{"formula": "amorphous Hf0.63Ti0.27Si0.1O2", "xc": "r2SCAN+rVV10", "remark": "a learned potential made the glass", "ρ [g/cm3]": 7.301, "tensile modulus [GPa]": 129.394, "average cation coordination number": 5.965, "average bond length [Å]": 2.032, "per-atom formation energy [eV/atom]": -3.526}
{"formula": "Ra2NBr", "sg": "R-3m", "xc": "r2SCAN+rVV10", "electric field gradient (EFG) V_zz at radium nuclei [×10²¹ V/m²]": -2.76, "EFG asymmetry parameter η at the Ra site": 0.00, "electric field gradient (EFG) V_zz at nitrogen nuclei [×10²¹ V/m²]": 0.57, "EFG asymmetry parameter η at the N site": 0.00, "N NQCC (absolute value) [MHz]": 0.284, "highest zero-field quadrupole resonance frequency of the N nuclei [MHz]": 0.213}
{"formula": "C9H5NO3", "sg": "Pbcn", "xc": "r2SCAN+rVV10 shifted to the HSE06 gap", "RI at 589 nm (along a)": 1.83, "index of refraction along b at a wavelength of 589 nm": 2.28, "refractive index at 589 nm for light polarized along c": 1.71}
{"formula": "thortveitite-type magnesium pyroarsenate", "case": "-1% strain applied along the [010] axis", "xc": "PBEsol0", "theoretical bandgap [eV]": 6.1}
{"formula": "Cs3NaIrO4", "sg": "C2/c", "xc": "r2SCAN", "average net Bader charge per Cs atom [e]": 0.82, "average net Bader charge per Na atom [e]": 0.86, "average net Bader charge per Ir atom [e]": 1.34, "average net Bader charge per O atom [e]": -1.16}
{"formula": "AgZn8", "sg": "C2/m", "xc": "r2SCAN", "average Bader volume per Ag atom [Å3]": 17.6, "average Bader volume per Zn atom [Å3]": 14.0}
{"formula": "LiTa2B6", "sg": "P6/mmm", "xc": "r2SCAN", "elastic shear modulus [GPa]": 239, "tensile modulus [GPa]": 548}
{"formula": "Ca3GaO", "sg": "Pm-3m", "case": "+0.8% biaxial strain in the (001) plane", "xc": "LDA", "remark": "doubtful: the k-mesh, or the interpolation on it, may be too coarse", "strain energy [meV atom⁻¹]": 0.688, "average of the two in-plane principal stresses (tension taken as positive) [GPa]": 0.772}
{"formula": "In(101) on YAlO3(001) (orthorhombic perovskite structure)", "xc": "r2SCAN+rVV10", "vertical distance across the interface [Å]": 2.31}
{"formula": "Sr2CaLaTe4", "sg": "P2/m", "xc": "r2SCAN+rVV10", "theoretical bandgap [eV]": 0.0}
{"formula": "Mn3SiS2F6", "sg": "C2", "xc": "r2SCAN+U and HSE06", "high-frequency dielectric constant ε_∞": 3.36, "ε_ionic": 6.10, "optical refractive index": 1.83, "birefringence Δn": 0.108, "below-gap reflectance": 0.086, "electronic polarizability [Å³ per formula unit]": 17.9}
{"formula": "Ru2VGe", "sg": "Fm-3m", "xc": "r2SCAN", "B_0 [GPa]": 258}
{"formula": "MnN2S2", "sg": "P-1", "xc": "r2SCAN+rVV10 and PBEsol+U", "band center of the strongest IR absorption [1/cm]": 282, "maximum IR mode intensity [km/mol]": 868, "total intensity of the IR-active modes [km/mol]": 1547, "highest longitudinal-optic (LO) polar mode frequency [1/cm]": 2401}
{"formula": "zircon-type lutetium phosphate", "xc": "r2SCAN", "band center of the strongest IR absorption [1/cm]": 993, "maximum IR mode intensity [km/mol]": 2150, "total intensity of the IR-active modes [km/mol]": 4679, "highest longitudinal-optic (LO) polar mode frequency [1/cm]": 1192}
{"formula": "CaF2(110) on top of Y2MoO6(010), fit 2", "xc": "r2SCAN+rVV10", "interfacial work of separation [J/m2]": 1.04, "minimum distance across the interface d_min [Å]": 2.21, "potential step due to the interface dipole [eV]": -2.12}
{"formula": "Ba2CaLaSe4", "sg": "P2/m", "xc": "r2SCAN+rVV10", "B_0 [GPa]": 52}